DFT results

## skippenite (Bi2TeSe2) in #166, (0001) surface plane
RPBE results
RPBE adsorption energy of H: 1.17 eV

## PtIr2MgGe2(001) surface in #62
RPBE results
RPBE adsorption energy of H: -0.24 eV
ΔE_ads(OH) at the RPBE level: -0.38 eV
RPBE adsorption energy difference ΔE_H − ΔE_OH: 0.14 eV

## Zr2Si3(001) surface in #59, slab: large
RPBE results
RPBE adsorption energy of H: -0.45 eV

## AlZnAsSe(11-20) surface in #160
RPBE results
remark: relaxed again to a volume 10% larger than its try's
RPBE adsorption energy of H: 0.69 eV

## AlZrHf2(0001) surface in #194, slab: large
RPBE results
RPBE adsorption energy of H: -1.054 eV

## FeB-type HfSi in Pnma, (210) surface
RPBE results
RPBE adsorption energy of H: -0.047 eV

## NiCu2SiTe4(112) surface in #121
RPBE results
RPBE adsorption energy of H: 0.25 eV